Simulation summary

A (010)-oriented surface of clinopyroxene manganese metagermanate (top layer 2 O, then Mn) was studied in r2SCAN+U, where its on-site magnetic moment μ of the outermost Mn atoms equals 4.04 μ_B.

SrCaNi [Cmcm] was studied in BEEF-vdW, where its cell volume per atom equals 33 Å³ per atom.

BaNb2O6 [C2221] (at 300 K) was studied in r²SCAN, where its median free path of the heat carriers equals 13 nm, its median group speed of heat-conducting phonon modes equals 2.5 km s⁻¹ and its median phonon scattering time for heat-carrying modes equals 5.4 ps.

Within full matrix elements in PBEsol, on HSE06's bands, CdGaAsS [R3m] is found to have a μn computed using full matrix elements of 3300 cm2/V·s.